formula  symmetry  functional  remark  result
chalcopyrite ZnSiSb2  -  DFT (r2SCAN)  -  unit cell volume (16 atoms) 439.4 Å³; volume per atom 27.46 Å³
GeSi7  R3m, No. 160  DFT (r2SCAN)  -  unit cell volume (hexagonal axes) 490.8 Å³; number of formula units Z 3
RbNa2PO4  I-42m, No. 121  DFT (r2SCAN)  -  unit cell volume 232.5 Å³; number of atoms in the cell 16
B2SbAs  R3m, No. 160  DFT (r2SCAN)  -  unit cell volume (hexagonal axes, 24 atoms) 382.8 Å³
SrNiOsO6  P312  r²SCAN+U  -  unit cell volume 122.3 Å³; number of formula units Z 1
SrCa5P4  P2/m, No. 10  LAK  -  unit cell volume 278.8 Å³; number of formula units Z 1
Ba2Ca2As2O  I4/mmm, No. 139  WC  -  unit cell volume 366.7 Å³; number of formula units Z 2
TlPbF3  R-3c, No. 167  r²SCAN+rVV10  -  unit cell volume (hexagonal axes, Z = 6) 604.2 Å³
Fe14MnCo  I4/mmm, No. 139  DFT (PBEsol)  -  unit cell volume (32 atoms) 347.7 Å³
MoPd3Pt3  P6_3/m, No. 176  DFT (r2SCAN)  -  unit cell volume (Z = 2) 210.7 Å³
Co3MnSe4  P-4m2  r²SCAN+rVV10  -  unit cell volume (Z = 1) 173.3 Å³
Sr2Cu5Ga4  Fmmm, No. 69  DFT (r2SCAN)  -  unit cell volume 810.0 Å³; number of formula units Z 4
SnSi9  I-4, No. 82  DFT (PBEsol)  -  unit cell volume 425.1 Å³; number of formula units Z 2
TiCoIrSn  I-4m2  HISS  -  unit cell volume (Z = 2) 116.3 Å³
Co3Al4  R3m, No. 160  DFT (r2SCAN)  doubtful  unit cell volume (hexagonal axes) 275.0 Å³; number of formula units Z 3
Zr3CN2  P-3m1, No. 164  SCAN  -  unit cell volume (6 atoms) 74.30 Å³; volume per atom 12.38 Å³
LiCl  P63/mmc  hybrid DFT (HSE06)  -  unit cell volume (4 atoms) 66.69 Å³
Ti5AgIn4  P4/mmm, No. 123  DFT (PBEsol)  -  unit cell volume 180.1 Å³; number of formula units Z 1
rocksalt AgCl  Fm-3m, No. 225  DFT (PBEsol)  -  unit cell volume 161.5 Å³; number of atoms in the cell 8
Mg2CdHgTe4  Pm  hybrid DFT (HSE06)  -  unit cell volume 280.8 Å³; number of formula units Z 1
RbYSnCl6  P312  r²SCAN+rVV10  -  unit cell volume 299.3 Å³; number of atoms in the cell 9
Co3Ag4Cu  P2/m, No. 10  PET-OMat-S (machine-learned potential)  -  unit cell volume (Z = 1) 117.0 Å³
KLaTe2  R-3m  DFT (PBEsol)  -  unit cell volume (hexagonal axes) 452.0 Å³; number of formula units Z 3; volume per atom 37.66 Å³
rocksalt NaF  -  PET-OMAD-S (machine-learned potential)  -  unit cell volume (8 atoms) 100.4 Å³